DFT results

| compound | space group | case | functional | remark | result |
|---|---|---|---|---|---|
| CuBi with 4/12 substitution of Bi atoms by Sb | - | - | r2SCAN | - | volumetric change from elements to compound -3.48 %; energy of formation ΔEf 0.0611 eV/atom; formation energy relative to competing phases 0.0611 eV/atom |
| Na6MnCl8 | Fm-3m | - | r2SCAN+U | - | lattice vibrational entropy at 50 K 50 J/(mol K); lattice vibrational entropy at 100 K 178 J/(mol K); lattice vibrational entropy at 200 K 387 J/(mol K); lattice vibrational entropy at 298 K 526 J/(mol K); lattice vibrational entropy at 600 K 782 J/(mol K); lattice vibrational entropy at 1000 K 970 J/(mol K) |
| Ti3NiPt2 | Cmmm, no. 65 | - | r2SCAN | - | energy above the convex hull 47 meV/atom; cohesion energy 5.79 eV per atom; density of states at the Fermi level 0.67 per eV per atom; γ_band 9.54 mJ/(mol K²); theoretical density 11.17 g/cm^3; formation energy per atom including spin-orbit coupling -0.773 eV per atom |
| TiTa2Se2S4 | P3m1, no. 156 | - | r2SCAN+rVV10 | - | energy above the convex hull 67 meV/atom; cohesion energy 5.54 eV per atom; density of states at the Fermi level 0.34 per eV per atom; γ_band 7.20 mJ/(mol K²); theoretical density 6.09 g/cm^3; formation energy per atom including spin-orbit coupling -1.170 eV per atom |
| Ni3Pt12Cu | P4/mmm | - | r2SCAN | - | energy above the convex hull 12 meV/atom; cohesion energy 5.48 eV per atom; density of states at the Fermi level 1.15 per eV per atom; γ_band 43.4 mJ/(mol K²); theoretical density 18.71 g/cm^3; formation energy per atom including spin-orbit coupling -0.088 eV per atom |
| MnGaF5·2H2O | Imma, no. 74 | - | r2SCAN+U | - | lattice vibrational entropy at 50 K 20 J/(mol K); lattice vibrational entropy at 100 K 68 J/(mol K); lattice vibrational entropy at 200 K 165 J/(mol K); lattice vibrational entropy at 298 K 246 J/(mol K); lattice vibrational entropy at 600 K 417 J/(mol K); lattice vibrational entropy at 1000 K 558 J/(mol K) |
| LaRh2O6 | P-31m | +2.4% biaxial strain in the (10-10) plane | PBEsol+DMFT | - | Sommerfeld coefficient 61.812 mJ/(mol K²) |
| amorphous Hf0.58La0.23Si0.14Al0.05O1.86 | - | - | r2SCAN+rVV10 | a learned potential made the glass | S_vib at room temperature 2.48 k_B per atom; ZPVE 70.0 meV/atom |
| BaPtAu11 | C2/m | - | r2SCAN | - | energy above the convex hull 13 meV/atom; cohesion energy 3.72 eV per atom; density of states at the Fermi level 0.28 per eV per atom; γ_band 8.6 mJ/(mol K²); theoretical density 16.34 g/cm^3; formation energy per atom including spin-orbit coupling -0.224 eV per atom |
| TaV2N | C2/m, no. 12 | - | PBEsol+DMFT | - | Sommerfeld coefficient 6.868 mJ/(mol K²) |
| ZrNb2P | Cmcm, no. 63 | - | r2SCAN | - | energy above the convex hull 31 meV/atom; cohesion energy 6.36 eV per atom; density of states at the Fermi level 0.41 per eV per atom; γ_band 3.88 mJ/(mol K²); theoretical density 7.22 g/cm^3 |
| Zr3Co2Ga3 | P-62m | - | PBEsol+DMFT | - | Sommerfeld coefficient 12.632 mJ/(mol K²) |
| Y6GeSi2Te3 | C2/m, no. 12 | - | r2SCAN+rVV10 | - | energy above the convex hull 11 meV/atom; cohesion energy 5.29 eV per atom; density of states at the Fermi level 0.11 per eV per atom; γ_band 3.2 mJ/(mol K²); theoretical density 5.29 g/cm^3; formation energy per atom including spin-orbit coupling -1.346 eV per atom |
| Zr2FeP | Amm2, no. 38 | - | r2SCAN | - | energy above the convex hull 92 meV/atom; cohesion energy 5.71 eV per atom; density of states at the Fermi level 0.60 per eV per atom; γ_band 5.64 mJ/(mol K²); theoretical density 6.56 g/cm^3 |
| In5Sn4Bi | P4/mmm | - | r2SCAN | - | energy above the convex hull 130 meV/atom; cohesion energy 2.62 eV per atom; density of states at the Fermi level 0.49 per eV per atom; γ_band 11.5 mJ/(mol K²); theoretical density 7.65 g/cm^3; formation energy per atom including spin-orbit coupling 0.114 eV per atom |
| HfTiCuAu | P4mm | - | r2SCAN | - | energy above the convex hull 42 meV/atom; cohesion energy 4.93 eV per atom; density of states at the Fermi level 0.54 per eV per atom; γ_band 5.12 mJ/(mol K²); theoretical density 12.09 g/cm^3; formation energy per atom including spin-orbit coupling -0.360 eV per atom |